SevenNet-l3i5 (machine-learned potential) run on rhombohedral NiCoTaSi3 [R3m] (remark: doubtful: it relaxed to a cell whose proportions differ from the given one's by over 8%) finished: C44 = 49.07 GPa, polycrystalline Poisson's ratio ν (Hill average) = 0.388, polycrystalline longitudinal elastic wave velocity vl = 5.480 km s⁻¹, vt (polycrystal) = 2.347 km s⁻¹, Debye temperature from elastic wave velocities = 326.5 K
DFT (PBEsol) run on RuTeSe [Pmn21] (remark: doubtful) finished: direction-averaged optical dielectric constant = 19.96, directionally averaged lattice thermal conductivity κL at 300 K = 23.40 W/(m·K), mean phonon thermal conductivity κph at 300 K, excluding phonon-isotope scattering = 26.48 W/(m·K), n∞ (orientational average) = 4.467
HSE06 hybrid DFT run on monoclinic ordered Sn0.25Ge0.75 (100) surface [C2], H-capped slab of thickness 4.2 Å finished: valence band maximum below the vacuum level = 5.2 eV
r2SCAN meta-GGA run on triclinic Pt2O3F2 [P-1] finished: stiffness coefficient c45 = 2.7 GPa, stiffness coefficient c46 = 3.6 GPa, stiffness coefficient c56 = 2.2 GPa